Computed values

We ran Boltzmann equation in r2SCAN+U on AgCoF5 [C2/c, No. 15] (remark: without scattering by spins) and found that its ratio of the lattice thermal conductivity in r2SCAN+U at 300 K in the best direction to that in the worst is 1.97, its lattice thermal conductivity in r2SCAN+U at 300 K in the worst direction is 1.32 W/(m K) and its mean lattice thermal conductivity at 300 K by the Boltzmann equation in r2SCAN+U is 2.04 W/(m K).